When ScPd (space group Cmcm, no. 63) is calculated with r2SCAN+D3(BJ)-ATM, the unit cell volume is 147.0 Å³ and the number of formula units Z is 4.
We ran MACE-MPA-0 (machine-learned potential) on InGaS3 (space group R32) and found that its unit cell volume (hexagonal axes, Z = 6) is 620.6 Å³.
We ran PET-MAD-S 1.6 (machine-learned potential) on MgCdZn2Te4 (space group Pmm2) and found that its unit cell volume is 250.7 Å³, its number of atoms in the cell is 8 and its volume per atom is 31.33 Å³.
We ran PET-MAD-S 1.6 (machine-learned potential) on ordered Ta0.5Nb0.5Te4 (space group P422, no. 89) and found that its unit cell volume (10 atoms) is 303.5 Å³ and its volume per atom is 30.35 Å³.
We ran PBEsol on In6AsSb5 (space group Pm, no. 6) and found that its unit cell volume (Z = 1) is 402.3 Å³ and its volume per atom is 33.53 Å³.
We ran PET-OMat-S (machine-learned potential) on Ti3CrRu4 (space group P4/mmm, no. 123) and found that its unit cell volume (8 atoms) is 114.5 Å³ and its volume per atom is 14.31 Å³.
When MnCuPt8 (space group P4/m, no. 83) is calculated with MACE-MPA-0 (machine-learned potential) (remark: not the ground state), the unit cell volume (10 atoms) is 151.5 Å³.
When CsSbO(OH)2 (space group P21/m, no. 11) is calculated with HSE06, the unit cell volume (Z = 2) is 255.1 Å³.
We ran HSE06+D3 on Bi2SSeTe (space group Pm) and found that its unit cell volume is 300.8 Å³, its number of atoms in the cell is 10 and its volume per atom is 30.08 Å³.
We ran rVV10 on In2Te3 (space group C2/m, no. 12) and found that its unit cell volume (Z = 4) is 730.7 Å³ and its volume per atom is 36.53 Å³.
We ran r²SCAN on La2MnRh2 (space group Immm) and found that its unit cell volume is 222.4 Å³ and its number of formula units Z is 2.
When BeTlAlSe4 (space group I-4, no. 82) is calculated with LDA, the unit cell volume is 328.5 Å³ and the number of atoms in the cell is 14.